DFT results

Q: What does r2SCAN give for a self-trapped hole in MgZnO2 (space group R-3m)?
A: The trapping energy is 0.42 eV, the Et − Ev is 1.28 eV and the distortion energy E_dist is 0.86 eV.

Task: estimate the HSE06 result for F on O's site in Sn2O(CN2) (space group Pccn).
Answer: (1+/1-) defect level above the top of the valence band 1.83 eV and (1+/1-) defect level below the bottom of the conduction band 0.16 eV

Q: What does HSE06 + SOC give for the junction between AlP and AlAs, strained to GaAs (001)?
A: The conduction-band edge of AlAs above that of AlP is 0.427 eV, the valence-band edge of AlP above that of AlAs is -0.342 eV, the computed bandgap of AlP is 1.89 eV and the computed bandgap of AlAs is 1.97 eV.

Task: estimate the r2SCAN result for monoclinic Ti₂Pd₈Zn (space group C2/m).
Answer: electronic DOS at the Fermi energy 0.59 per eV per atom

Q: What does HSE06 give for carbon on the nitrogen site in trigonal CaMg₂N₂ (calcium magnesium nitride) (space group P-3m1)?
A: The (3+/1+) defect level above the top of the valence band is 0.03 eV, the (3+/1+) defect level below the bottom of the conduction band is 3.22 eV, the (1+/0) defect level above the top of the valence band is 0.57 eV, the (1+/0) defect level below the bottom of the conduction band is 2.69 eV, the (0/1-) defect level above the top of the valence band is 1.33 eV and the (0/1-) defect level below the bottom of the conduction band is 1.92 eV.

Q: What does HSE06 give for AlB2P2As (space group Imm2)?
A: The computed electronic band gap is 0.95 eV.

Q: What does r2SCAN+rVV10 give for monoclinic La₆As₂PS₃ (space group C2/m)?
A: The EFG tensor eigenvalue Vzz for As is 1.20 ×10²¹ V/m², the quadrupole asymmetry parameter for arsenic is 0.07, the As quadrupolar coupling magnitude is 9.05 MHz, the highest pure quadrupole resonance frequency of arsenic is 4.53 MHz, the EFG tensor eigenvalue Vzz for P is 0.50 ×10²¹ V/m² and the quadrupole asymmetry parameter for phosphorus is 0.04.

Q: What does r2SCAN give for rhombohedral ordered CaMg₀.₂₅Zn₀.₇₅ (space group R-3m)?
A: The imaginary part of the interband dielectric function at 0.5 eV is 42, the imaginary part of the interband dielectric function at 0.75 eV is 15, the imaginary part of the interband dielectric function at 1 eV is 7.3, the imaginary part of the interband dielectric function at 1.25 eV is 4.8, the imaginary part of the interband dielectric function at 1.5 eV is 4.3 and the imaginary part of the interband dielectric function at 2 eV is 12.